{"formula": "Heusler SmAu₂In", "xc": "r²SCAN", "per-atom electron population of the occupied In(5p) states": 2.4, "mean energy of the filled indium 5p states measured from the Fermi level [eV]": -2.90}
{"formula": "VCr₂Ge", "sg": "Ama2", "xc": "r²SCAN", "per-atom electron population of the occupied Ge(4p) states": 3.1, "mean energy of the filled germanium 4p states measured from the Fermi level [eV]": -4.18}
{"formula": "Ac₃NiGa₂O₉", "sg": "P-3m1", "xc": "r2SCAN+U", "per-atom electron population of the occupied Ac(6d) states": 1.0, "mean energy of the filled actinium 6d states measured from the Fermi level [eV]": -3.14, "per-atom electron population of the occupied Ac(5f) states": 0.4, "mean energy of the filled actinium 5f states measured from the Fermi level [eV]": -2.86, "per-atom electron population of the occupied O(2p) states": 4.8, "mean energy of the filled oxygen 2p states measured from the Fermi level [eV]": -2.70}
{"formula": "Ni₅InTe", "sg": "P4/mmm", "xc": "r²SCAN", "per-atom electron population of the occupied Ni(3d) states": 8.9, "mean energy of the filled nickel 3d states measured from the Fermi level [eV]": -1.89, "per-atom electron population of the occupied In(5s) states": 1.3, "mean energy of the filled indium 5s states measured from the Fermi level [eV]": -7.10, "per-atom electron population of the occupied In(5p) states": 2.6, "mean energy of the filled indium 5p states measured from the Fermi level [eV]": -4.05}
{"formula": "W₃B₂", "sg": "Immm", "xc": "r²SCAN", "per-atom electron population of the occupied W(5d) states": 4.9, "mean energy of the filled tungsten 5d states measured from the Fermi level [eV]": -3.58, "per-atom electron population of the occupied B(2p) states": 2.6, "mean energy of the filled boron 2p states measured from the Fermi level [eV]": -5.29}
{"formula": "Mg4Ag3Zn2", "sg": "C2/m", "xc": "r²SCAN", "per-atom electron population of the occupied Ag(4d) states": 9.9, "mean energy of the filled silver 4d states measured from the Fermi level [eV]": -5.38, "per-atom electron population of the occupied Zn(3d) states": 10, "mean energy of the filled zinc 3d states measured from the Fermi level [eV]": -7.72}
{"formula": "C27H27NO4", "sg": "P1", "xc": "r2SCAN+rVV10", "per-atom electron population of the occupied N(2p) states": 3.6, "occupied N 2p band centre relative to the VBM [eV]": -5.24}
{"formula": "ZrRuRhIn", "sg": "F-43m", "xc": "r²SCAN", "per-atom electron population of the occupied Zr(4d) states": 2.8, "mean energy of the filled zirconium 4d states measured from the Fermi level [eV]": -3.00, "per-atom electron population of the occupied Ru(4d) states": 7.5, "mean energy of the filled ruthenium 4d states measured from the Fermi level [eV]": -2.28, "per-atom electron population of the occupied Rh(4d) states": 8.3, "mean energy of the filled rhodium 4d states measured from the Fermi level [eV]": -3.04}
{"formula": "Y2Rh3Ir2B4", "sg": "Fmmm", "xc": "r²SCAN", "per-atom electron population of the occupied B(2p) states": 2.5, "mean energy of the filled boron 2p states measured from the Fermi level [eV]": -4.70}
{"formula": "LuNiP", "sg": "P6₃/mmc", "xc": "r²SCAN", "per-atom electron population of the occupied Lu(5d) states": 2.3, "per-atom electron population of the occupied Lu(4f) states": 14, "mean energy of the filled lutetium 4f states measured from the Fermi level [eV]": -4.82, "per-atom electron population of the occupied Ni(3d) states": 8.9, "mean energy of the filled nickel 3d states measured from the Fermi level [eV]": -2.20, "per-atom electron population of the occupied P(3p) states": 3.9}
{"formula": "CuFe₂O₄", "sg": "P4₁22", "xc": "r2SCAN+U", "per-atom electron population of the occupied Cu(3d) states": 9.2, "occupied Cu 3d band centre relative to the VBM [eV]": -3.56, "per-atom electron population of the occupied Fe(3d) states": 5.7, "occupied Fe 3d band centre relative to the VBM [eV]": -5.82, "per-atom electron population of the occupied O(2p) states": 5.2, "occupied O 2p band centre relative to the VBM [eV]": -3.39}
{"formula": "C11H10CdN2O5", "sg": "P-1", "xc": "r2SCAN+rVV10", "per-atom electron population of the occupied N(2p) states": 3.7, "occupied N 2p band centre relative to the VBM [eV]": -5.05, "per-atom electron population of the occupied H(1s) states": 0.6, "occupied H 1s band centre relative to the VBM [eV]": -6.41, "per-atom electron population of the occupied Cd(4d) states": 10, "occupied Cd 4d band centre relative to the VBM [eV]": -6.38}
{"formula": "Y2NiIrAl4", "sg": "Amm2", "xc": "r²SCAN", "per-atom electron population of the occupied Y(4d) states": 2.1, "mean energy of the filled yttrium 4d states measured from the Fermi level [eV]": -2.31, "per-atom electron population of the occupied Ni(3d) states": 8.9, "mean energy of the filled nickel 3d states measured from the Fermi level [eV]": -2.05, "per-atom electron population of the occupied Ir(5d) states": 8.2, "mean energy of the filled iridium 5d states measured from the Fermi level [eV]": -3.08}
{"formula": "Ba₄Au₃Ge₂₀", "sg": "Pm-3n", "xc": "r²SCAN", "per-atom electron population of the occupied Ba(5p) states": 6.0, "mean energy of the filled barium 5p states measured from the Fermi level [eV]": -14.30, "per-atom electron population of the occupied Au(5d) states": 9.6, "mean energy of the filled gold 5d states measured from the Fermi level [eV]": -4.71, "per-atom electron population of the occupied Ge(4s) states": 1.4, "mean energy of the filled germanium 4s states measured from the Fermi level [eV]": -8.72}
{"formula": "Y5BTe4", "sg": "I4", "xc": "r2SCAN+rVV10", "per-atom electron population of the occupied Y(4d) states": 2.1, "mean energy of the filled yttrium 4d states measured from the Fermi level [eV]": -3.08, "per-atom electron population of the occupied B(2p) states": 2.7, "mean energy of the filled boron 2p states measured from the Fermi level [eV]": -1.48, "per-atom electron population of the occupied Te(5s) states": 1.6, "mean energy of the filled tellurium 5s states measured from the Fermi level [eV]": -12.58}
{"formula": "FrBe₄As₃", "sg": "P4/mmm", "xc": "r²SCAN", "per-atom electron population of the occupied As(4s) states": 1.3, "occupied As 4s band centre relative to the VBM [eV]": -10.83, "per-atom electron population of the occupied As(4p) states": 3.8, "occupied As 4p band centre relative to the VBM [eV]": -3.03}